Computed values

Crystal	Space group	Method	Result
BaNiCl<sub>6</sub>	No. 166	DFT (r2SCAN)	volume of the conventional unit cell (hexagonal axes) 585.5 Å³; number of formula units Z 3
Ba2Au2Sn	Immm	hybrid DFT (HSE06)	volume of the unit cell 305.8 Å³; number of atoms in the cell 10; volume per atom 30.58 Å³
strontium lanthanum gallate	No. 19	hybrid DFT (HSE06)	volume of the unit cell (Z = 4) 415.2 Å³
CrB-type yttrium monosilicide	-	vdW-DF-cx	unit cell volume (8 atoms) 169.9 Å³
layered caesium antimony iodide	-	PET-OMat-S (machine-learned potential)	unit cell volume 694.8 Å³; number of atoms in the cell 14
Ho<sub>3</sub>Cu<sub>7</sub>Si<sub>4</sub>	No. 12	DFT (r2SCAN)	conventional cell volume 428.7 Å³; number of atoms in the cell 28
Mg<sub>3</sub>Al	No. 221	DFT (PBEsol)	unit cell volume (Z = 1) 82.60 Å³; volume per atom 20.65 Å³
Nb<sub>2</sub>CN	No. 123	PET-OMAD-S (machine-learned potential)	conventional cell volume (4 atoms) 43.00 Å³; volume per atom 10.75 Å³
cubic perovskite strontium zirconium trioxide	-	DFT (PBE)	unit cell volume 73.29 Å³; number of formula units Z 1
PtAu	No. 187	MS2	unit-cell volume (Z = 1) 31.75 Å³
MoCrMn<sub>4</sub>	No. 216	DFT (r2SCAN)	unit-cell volume (24 atoms) 331.0 Å³; volume per atom 13.79 Å³
NaNi2Si2	I4/mmm	DFT (r2SCAN)	volume of the unit cell 145.0 Å³; number of formula units Z 2; volume per atom 14.50 Å³